| Compound | Space group | Theory | Remark | Result |
|---|---|---|---|---|
| 2H-LiNbS2 | - | PBEsol | - | unit-cell volume 123.4 Å³; number of atoms in the cell 8 |
| Co5B2 | C2/c | HSE12s | doubtful: the cell isn't fully relaxed | unit-cell volume 293.0 Å³; number of formula units Z 4 |
| HfCuSi2 | P4/nmm, no. 129 | r2SCAN | - | unit-cell volume (Z = 2) 120.6 Å³ |
| Cs3AlO3 | C2/m, no. 12 | r2SCAN+rVV10 | - | unit-cell volume (28 atoms) 621.6 Å³; volume per atom 22.20 Å³ |
| lithium calcium aluminium fluoride | P-31m, no. 162 | PBEsol | - | unit-cell volume (18 atoms) 214.5 Å³ |
| AgCd | Pm-3m, no. 221 | r2SCAN | - | unit-cell volume 37.58 Å³; number of atoms in the cell 2; volume per atom 18.79 Å³ |
| nickel(II) niobate | P-1, no. 2 | PBEsol | - | unit-cell volume 326.2 Å³; number of formula units Z 3 |
| ordered Ga0.2Al0.8Sb | Imm2, no. 44 | SevenNet-l3i5 (machine-learned potential) | - | unit-cell volume (20 atoms) 603.2 Å³ |
| Ge4S3SeTe4 | P3m1, no. 156 | rev-vdW-DF2 | - | unit-cell volume 290.1 Å³; number of formula units Z 1 |
| AgAu11In2Sn2 | I4/mmm, no. 139 | PBEsol | - | unit-cell volume 581.6 Å³; number of atoms in the cell 32 |
| Y2RuO7 | Cm, no. 8 | r2SCAN+rVV10 | - | unit-cell volume (160 atoms) 2293 Å³; volume per atom 14.33 Å³ |
| Sc4SeS4 | C2/m, no. 12 | r2SCAN | - | unit-cell volume (Z = 2) 367.0 Å³; volume per atom 20.39 Å³ |
| La2PtAl3 | R-3m, no. 166 | r2SCAN | - | unit-cell volume (hexagonal axes, Z = 3) 381.1 Å³ |
| LiAs5O12 | P21/m | PBEsol | - | unit-cell volume 382.7 Å³; number of atoms in the cell 36; volume per atom 10.63 Å³ |
| Ba2Ga2Al2Se7S | Cm, no. 8 | PET-OMAD-S+D3(BJ) (machine-learned potential) | - | unit-cell volume (28 atoms) 734.2 Å³; volume per atom 26.22 Å³ |
| U2S3OCl4 | R3m, no. 160 | MACE-MPA-0+D3(BJ) (machine-learned potential) | - | unit-cell volume (hexagonal axes) 762.3 Å³; number of atoms in the cell 30 |
| zinc tin trioxide | C2/m, no. 12 | MACE-MPA-0 (machine-learned potential) | - | unit-cell volume (Z = 4) 255.1 Å³ |
| Ba2CaPaO6 | P21/c | r2SCAN | - | unit-cell volume 335.6 Å³; number of atoms in the cell 20; volume per atom 16.78 Å³ |
| L11 PtCu | R-3m, no. 166 | MEAM (force field) | - | unit-cell volume (hexagonal axes) 82.90 Å³; number of atoms in the cell 6 |
| Co3MnN4 | P-43m, no. 215 | r2SCAN | - | unit-cell volume (Z = 1) 76.56 Å³ |
| InSbSSe2 | P3m1, no. 156 | rev-vdW-DF2 | - | unit-cell volume 127.9 Å³; number of formula units Z 1 |
| khatyrkite (Al2Cu) | - | PET-MAD-S 1.6 (machine-learned potential) | - | unit-cell volume (12 atoms) 173.8 Å³ |
| CsCl-type TiRh | - | PET-OMAD-S (machine-learned potential) | - | unit-cell volume (Z = 1) 28.86 Å³; volume per atom 14.43 Å³ |
| LiLuO2 | P3m1, no. 156 | r2SCAN | - | unit-cell volume (4 atoms) 50.00 Å³ |
| Ni2Cu5Sn6Sb2 | P-3m1 | r2SCAN | - | unit-cell volume (Z = 1) 282.8 Å³ |
| CdMg6S7 | R3m | SevenNet-0 (machine-learned potential) | - | unit-cell volume (hexagonal axes) 989.0 Å³; number of atoms in the cell 42 |
| KCN5O2 | Cc, no. 9 | r2SCAN | - | unit-cell volume 497.3 Å³; number of atoms in the cell 36 |
| Sb2Te2SeS | P-1, no. 2 | PBEsol | - | unit-cell volume 344.0 Å³; number of atoms in the cell 12 |
| Ag6SnSb | Pmm2 | r2SCAN | - | unit-cell volume 153.1 Å³; number of atoms in the cell 8; volume per atom 19.14 Å³ |
| Pb3GeSe4 | R-3m, no. 166 | r2SCAN+rVV10 | - | unit-cell volume (hexagonal axes, 48 atoms) 1437 Å³ |
| AuCuSn2 | P3m1, no. 156 | PBEsol | - | unit-cell volume (Z = 3) 244.2 Å³ |
| CuInO2 | P4mm | PBEsol | - | unit-cell volume (4 atoms) 48.22 Å³ |